Computed values

triclinic Li$_{3}$AgHg$_{2}$Si$_{2}$Se$_{8}$ (space group No. 1) / r2SCAN (remark: doubtful: it includes the strain energy of another functional's geometry) / energy of mixing ΔE$_{mix}$ (reference states: Li$_{2}$HgSiSe$_{4}$ and Ag$_{2}$HgSiSe$_{4}$, both in space group Pmn21): 0.001 meV atom⁻¹
orthorhombic Sr-Ir-Al compound SrIrAl$_{3}$ (space group No. 74) / r2SCAN / intraband plasma frequency: 1.91 eV / Fermi velocity v$_{F}$ (rms): 3.37 ×10⁵ m/s / ρλ: 47.1 ×10⁻¹⁶ Ω m² / plasma frequency along the direction where it is lowest: 1.67 eV / maximum Drude plasma frequency: 2.05 eV / resistivity–mean free path product along the best axis: 40.0 ×10⁻¹⁶ Ω m²
AgMg2AlTe4 (space group I-42m), Mg vacancy / HSE06 (remark: further charges may be stable) / (-/2-) thermodynamic transition level above the valence band edge: 0.89 eV / (-/2-) thermodynamic transition level below the conduction band edge: 1.78 eV
tetragonal V-Rh-Pt compound V$_{5}$RhPt$_{4}$ (space group No. 123) / r2SCAN / Fermi-level DOS projected onto V 3d orbitals (per eV per V atom): 0.92 / Fermi-level DOS projected onto Rh 4d orbitals (per eV per Rh atom): 0.23 / Fermi-level DOS projected onto Pt 5d orbitals (per eV per Pt atom): 0.19
tetragonal TmBi$_{2}$O$_{4}$Cl (space group No. 123), hole carriers / r2SCAN+SOC / thermoelectric power at 600 K and a carrier density of 1e+18 cm⁻³: 692 uV/K / thermoelectric power at 600 K and a carrier density of 1e+19 cm⁻³: 495 uV/K / thermoelectric power at 600 K and a carrier density of 1e+20 cm⁻³: 302 uV/K / thermoelectric power at 600 K and a carrier density of 1e+21 cm⁻³: 144 uV/K
monoclinic magnesium cadmium sulfide (Mg$_{2}$CdS$_{3}$) (space group No. 9), on the lattice of Mg2ZnS3 / r2SCAN / frequency of the lowest Γ-point optical mode (negative values denote imaginary frequencies): 43.36 1/cm / mean clamped-ion dielectric constant: 4.283 / zero-frequency electronic refractive index (directional average): 2.070
monoclinic MoO(P$_{2}$O$_{7}$) (space group No. 12), at 300 K / r2SCAN+rVV10 / 50% quantile of the κ$_{L}$-weighted phonon frequency distribution: 72 1/cm / 90% quantile of the κ$_{L}$-weighted phonon frequency distribution: 358 1/cm
orthorhombic Mn-Pd-Zn compound MnPd$_{2}$Zn (space group No. 47) / r2SCAN / Pd NQCC (absolute value): 75.5 MHz / Pd NQR frequency ν$_{NQR}$ (highest line): 22.6 MHz / V$_{zz}$(Zn): 1.67 ×10²¹ V/m² / EFG asymmetry (Zn): 0.47 / Zn NQCC (absolute value): 4.94 MHz / Zn NQR frequency ν$_{NQR}$ (highest line): 1.42 MHz
cubic barium metatitanate, (110) face, half a layer of O termination above BaTiO / r2SCAN / displacement of surface oxygen atoms away from the middle of the slab: -0.22 Å
Cd6S3Se2Te (space group R3m) / MACE-MPA-0 (machine-learned potential) (remark: without LO-TO splitting) / top zone-centre optical mode: 263 1/cm
cubic Hf-Pd-Cu-In compound HfPdCuIn (space group No. 216) / PBEsol / ΔE$_{f}$: -0.48 eV/atom
rhombohedral zinc hafnium oxide (ZnHfO$_{3}$) (space group No. 161) / PBEsol / hole effective mass (harmonic mean over directions): 2.679 m₀
Sb2XeF12 (space group P21) / r2SCAN+rVV10 / V$_{zz}$(Xe): 263 ×10²¹ V/m² / EFG asymmetry (Xe): 0.02 / Xe NQCC (absolute value): 725 MHz / Xe NQR frequency ν$_{NQR}$ (highest line): 362 MHz
monoclinic Zn$_{2}$SnSe$_{3}$S (space group No. 8) / M06-SX / calculated band-gap energy: 2.46 eV
monoclinic magnesium hafnium zirconium nitride (Mg$_{3}$Hf$_{2}$ZrN$_{6}$) (space group No. 12), (10-1) face, Mg$_{3}$Hf$_{2}$ZrN$_{6}$ termination above Mg$_{3}$Hf$_{2}$ZrN$_{6}$ / r2SCAN / γ$_{surf}$: 1.32 J m-2
monoclinic C$_{14}$H$_{15}$N$_{5}$O$_{6}$ (space group No. 7) / r2SCAN+rVV10 / E$_{hull}$: 324 meV atom⁻¹ / E$_{coh}$ per atom: 4.84 eV/atom / crystal density: 1.53 g/cm3